DFT results

Al2 C2 Nb3 W1 (P3m1) / DFT (PBEsol) / formation energy -0.46 eV per atom
As1 Cs3 (Fm-3m) / hybrid DFT (HSE06) / calculated band gap E$_g$ 1.52 eV
double perovskite Rb$_2$NaInF$_6$ / hybrid DFT (HSE06) / magnetic moment per atom 0.00 μ_B/atom
Co1 Ge2 O6 Sr1 (P6$_3$) / r²SCAN+U / mass per unit volume 4.99 g cm⁻³
Ge1 Pt2 Ru2 Si3 (Pm), +1.5% biaxial strain in the (001) plane / DFT (PBEsol) / cell volume per atom 14.7 Å^3/atom
RbKO (F-43m) / r²SCAN+rVV10 / formation energy -1.16 eV per atom
KNaSe (Pnma) / r²SCAN+rVV10 / mass per unit volume 2.85 g cm⁻³ / energy relative to the most stable decomposition products -44 meV atom⁻¹ / E$_{coh}$ 2.90 eV per atom
nitratine (NaNO3) (R-3c), at 2.5 GPa / DFT (r2SCAN) / ΔV/V$_0$ -6.181 %
MoTe2 (P-6m2) / hybrid DFT (HSE06) / calculated band gap E$_g$ 1.46 eV; vs observed: MoTe2 (phase not stated): band gap = 1.0 eV (layer-type structure)
Ba3 Cl2 In2 O5 (I2$_1$3) / an optimally tuned hybrid (PBE-based) / tuned percentage of short-range HF exchange 24.0 % / spread of the WF selected for tuning 1.78 Å²
Ge1 Mn2 O6 (P-31m) / DFT (r2SCAN) / formation energy -1.87 eV per atom
B2NP (P3m1), +1.5% biaxial strain in the (0001) plane / DFT (PBEsol) / lowest optical phonon frequency at Γ (imaginary shown as negative) 263.0 cm^-1 / lattice thermal conductivity at 300 K, averaged over x, y and z 25.59 W/(m·K) / κ$_L$ perpendicular to c at 300 K 21.12 W/(m·K) / c-axis lattice thermal conductivity at 300 K 34.51 W/(m·K) / orientation-averaged phonon thermal conductivity at 300 K for isotopically pure material 26.24 W/(m·K)